PET-OMAD-S (machine-learned potential) gives Y2AlSi2 in #71 (-0.5% biaxial strain in the (001) plane) a lowest q = 0 optical phonon frequency ν_opt (minus sign if imaginary) of 129.7 cm⁻¹.